{"compound": "CsTmCdTe3", "space_group": "Cmcm", "method": "r²SCAN+rVV10", "heat capacity at constant volume (50 K) [J/(mol K)]": 90.0, "heat capacity at constant volume (100 K) [J/(mol K)]": 128.4, "heat capacity at constant volume (200 K) [J/(mol K)]": 143.4, "heat capacity at constant volume (298 K) [J/(mol K)]": 147.0, "heat capacity at constant volume (600 K) [J/(mol K)]": 148.8, "heat capacity at constant volume (1000 K) [J/(mol K)]": 149.4}
{"compound": "In₆Ag₁₂Mg", "space_group": "R3̄, no. 148", "method": "DFT-r2SCAN", "E above hull [meV/atom]": 51, "E_coh per atom [eV per atom]": 2.69, "N(EF) [per eV per atom]": 0.32, "bare electronic specific heat coefficient γ [mJ/(mol K²)]": 14.4, "crystal density [g cm⁻³]": 8.77}
{"compound": "WSi₂O₇", "space_group": "C2, no. 5", "method": "PET-MAD, harmonic, on a structure that the potential relaxed and DFT didn't", "ω_upper/ω_lower of the lowest phonon gap (MLIP, 1 if none)": 1, "ZPE (MLIP) [meV/atom]": 88.6, "vibrational entropy at 298 K by a learned potential [J/(mol K)]": 168}
{"compound": "PdCuIr₂", "space_group": "F222, no. 22", "method": "PBEsol+DMFT", "electronic specific-heat coefficient γ [mJ/(mol K²)]": 8.844}
{"compound": "Ca₃LiSbO₆", "space_group": "R3̄c, no. 167", "method": "DFT-r2SCAN", "heat capacity at constant volume (50 K) [J/(mol K)]": 32, "heat capacity at constant volume (100 K) [J/(mol K)]": 97, "heat capacity at constant volume (200 K) [J/(mol K)]": 179, "heat capacity at constant volume (298 K) [J/(mol K)]": 219, "heat capacity at constant volume (600 K) [J/(mol K)]": 257, "heat capacity at constant volume (1000 K) [J/(mol K)]": 268}
{"compound": "V2C", "space_group": "Pbcn", "method": "PBEsol+DMFT at 600 K with a fixed double counting", "magnetic-ion contribution to the states at the poorer edge of the DMFT gap (0 if there is no gap or a wide band sets it) [%]": 0.00, "electronic heat capacity coefficient by DMFT [mJ/(mol K²)]": 4.62, "experiment": "VC0.5 (alloy, orthorhombic, Pbcn): Sommerfeld coefficient 2.27 mJ/(mol K²)"}
{"compound": "Y2MgPt2", "space_group": "Immm", "method": "DFT-r2SCAN", "E above hull [meV/atom]": 60, "E_coh per atom [eV per atom]": 5.35, "N(EF) [per eV per atom]": 0.61, "bare electronic specific heat coefficient γ [mJ/(mol K²)]": 7.20, "crystal density [g cm⁻³]": 9.14, "energy of formation including the spin-orbit interaction [eV per atom]": -1.075}
{"compound": "Ca₂P₂S₆", "space_group": "P2₁/c, no. 14", "method": "DFT-r2SCAN", "heat capacity at constant volume (50 K) [J/(mol K)]": 52, "heat capacity at constant volume (100 K) [J/(mol K)]": 121, "heat capacity at constant volume (200 K) [J/(mol K)]": 186, "heat capacity at constant volume (298 K) [J/(mol K)]": 213, "heat capacity at constant volume (600 K) [J/(mol K)]": 239, "heat capacity at constant volume (1000 K) [J/(mol K)]": 245}